CsTaS3 in P63mc by r²SCAN+rVV10 → theoretical direct gap Eg^dir 0.55 eV, theoretical band-gap energy (incl. SOC) 0.54 eV
Cu2F3 in C2/c by r2SCAN → total magnetic moment per atom 0.20 Bohr magnetons per atom
SnHfS3Se(110) in Imm2, 5.2 Å thick by r2SCAN → γ_surf 0.40 J/m^2
LiMnO5P in P-1 by r²SCAN+U → Li a-axis RMS displacement at 298 K 0.109 Å, rms displacement u_rms of Li along [010] at T = 298 K 0.116 Å, u_rms,∥c(Li, 298 K) 0.248 Å, Mn a-axis RMS displacement at 298 K 0.060 Å, rms displacement u_rms of Mn along [010] at T = 298 K 0.060 Å, u_rms,∥c(Mn, 298 K) 0.052 Å
RhSbTe in Pca2_1 by r2SCAN → first-order pressure coefficient of the electronic gap -1.4 meV/GPa, theoretical V(dE_g/dV) 0.16 eV, theoretical dE_g^dir/d ln V 0.39 eV, bulk modulus B 113 GPa
TcCeH4 in Ama2 by r²SCAN shifted to the HSE06 gap → refractive index for 589 nm light polarised parallel to the a-axis 3.95, index of refraction along b at a wavelength of 589 nm 3.34, refractive index at 589 nm for light polarized along c 3.89
BiLuO4 in P2/c by r²SCAN + SOC → valence-band spin splitting 0.00 meV, spin-splitting coefficient αVB 0.00 eV Å, SOC-induced conduction-band spin splitting 0.00 meV, spin-splitting strength α in the conduction band 0.00 eV Å
In2GaTeSe2 in P3m1, +0.8% uniaxial strain along [11-20] by PET-OMAD-S+D3(BJ) (machine-learned potential) → wavenumber of the lowest-lying optical phonon at the Brillouin zone centre (negative if imaginary) 11.40 1/cm
MnDySi in Pnma by r2SCAN → rigidity modulus 58 GPa
BaLu2CoO5 in Pnma by r²SCAN+U → valence-band separation Ev1 − Ev2 within the VBM spin channel 0.00 eV
ZrPd2O6 in P-31m, 300 K by r2SCAN → frequency below which phonons contribute 50% of κL 93 1/cm, frequency below which phonons contribute 90% of κL 206 1/cm
Cu3CrSe4 in P-43m by HSE06 → theoretical energy band gap 0.00 eV
Zn4CuY in Pmma by r2SCAN → average Bader volume per Y atom 16.1 Å^3, average Bader volume per Cu atom 15.2 Å^3, average Bader volume per Zn atom 16.9 Å^3
zuktamrurite (FeP2), 600 K by r2SCAN → phonon thermal conductivity 36 W m-1 K-1, κ_lat without phonon-isotope scattering 36 W m-1 K-1, lattice thermal conductivity at a crystallite size of 100 nm 26 W m-1 K-1, lattice thermal diffusivity (D_lat) 11 mm²/s, volumetric specific heat at constant volume 3.11 MJ/(m³ K), heat-capacity-weighted relative anharmonic linewidth (% of phonon frequency) 0.43
Cu2HfSc3 in P4mm by r2SCAN → plasma energy ħω_p 3.15 eV, root-mean-square Fermi velocity 2.80 ×10⁵ m/s, ρ·λ 15.2 ×10⁻¹⁶ Ω m², minimum plasma frequency 2.43 eV, ωp,max 3.45 eV, ρλ product along the best axis 13.1 ×10⁻¹⁶ Ω m²
NiCrAs2 in Pnnm by r2SCAN → mean atomic volume 15.5 Å³/atom
Ba4Nb2O9 in P63/m by LDA (remark: doubtful: it includes the strain energy of another functional's geometry) → formation energy -3.21 eV atom⁻¹
UTl2Br6 in P-1 by r²SCAN+rVV10 → mean Bader charge on thallium atoms 0.73 e, mean Bader charge on uranium atoms 2.20 e, mean Bader charge on bromine atoms -0.61 e
MnRbFrF5 in Pmmm by HSE06 → total magnetic moment per atom 0.00 Bohr magnetons per atom
CuCl in Fm-3m by r²SCAN shifted to the HSE06 gap → direct contribution to the absorption coefficient at 589 nm 0.00 per μm, ideal solar cell efficiency for a 0.5 μm thick absorber with direct absorption only 0.0 %
Ga2ZnSr3 in Cmmm by r2SCAN → ε2^inter(0.5 eV) 56, ε2^inter(0.75 eV) 24, ε2^inter(1 eV) 18, ε2^inter(1.25 eV) 17, ε2^inter(1.5 eV) 17, ε2^inter(2 eV) 11
C8H8CdN6S2 in P2_1/c by r²SCAN+rVV10 → CB effective mass me* at 5° from the a* direction 1.8 m_e, effective electron mass at 5° to the c direction 3.2 m_e, electron effective mass along b 5.5 m_e
SrY2F8 in C2/m, -1.5% uniaxial strain along [001] by PBEsol → ⟨ε∞⟩ 2.578, zero-frequency electronic refractive index (directional average) 1.606
SnAu2S3 in Cmc2_1, hole carriers by HSE06 + SOC → max. power factor/τ (T = 300 K) 3.9 ×10¹⁰ W/(m K² s), max. power factor/τ (T = 600 K) 11 ×10¹⁰ W/(m K² s), max. power factor/τ (T = 900 K) 18 ×10¹⁰ W/(m K² s)